Calculated properties

We ran PBEsol+DMFT on NiO2 (P63mc) and found that its calculated band gap E_g is 1.06 eV. When Cl on S's site in P2N6H10S (P21/c) is calculated with r²SCAN+rVV10 with HSE06 band edges, the E(1+/1-) - E_VBM is 2.66 eV and the E_CBM - E(1+/1-) is 2.99 eV. We ran LDA on cubic intermetallic Ru5Pt3Al8 (Pm-3m, No. 221) (remark: doubtful) and found that its density of states N(E) averaged over approximately E_F ± 0.4 eV is 0.257 states/eV per atom. When NdNi2As2 (P4/nmm) is calculated with r2SCAN, the Drude plasma frequency in the a direction is 4.3 eV and the ω_p (E ∥ c) is 3.2 eV. When a (12-32) slab of rhombohedral Sr3Ga2O6 (strontium gallium oxide) (R3c, No. 161) is calculated with r2SCAN, the surface energy γ is 1.13 J/m^2. We ran r²SCAN with HSE06 band edges on a silicon vacancy in hexagonal SiP2O7 (silicon pyrophosphate) (P63/m, No. 176) (in the growth environment that most promotes this defect) and found that its ΔH_f (E_F = E_VBM + E_g/2) is 5.02 eV. We ran r2SCAN on hexagonal ScNi3CuB (scandium nickel copper boride) (P6/mmm, No. 191) and found that its E_f is -0.44 eV atom⁻¹. When the selenium-hydrogen pair (Se(As)–H(i)) in GaAs (gallium arsenide) is calculated with HSE06, the E(2+/0) - E_VBM is 0.32 eV and the E_CBM - E(2+/0) is 1.02 eV.